DFT results

formula & symmetry & functional & result \\
\hline
Hg3S2Se & Cmc21 & HSE06 & cell volume V 650.0 Å³; number of atoms in the cell 24 \\
hafnium(IV) oxide (HfO$_{2}$) & #31 & PBE0 & volume of the conventional unit cell 66.84 Å³; number of formula units Z 2 \\
Na$_{3}$InI$_{2}$Cl$_{4}$ & #2 & HSE06 & unit cell volume (10 atoms) 300.4 Å³; volume per atom 30.04 Å³ \\
ordered Ge$_{0.5}$Si$_{2.5}$N$_{4}$ & #216 & PET-OMAD-S (machine-learned potential) & unit cell volume (56 atoms) 477.9 Å³ \\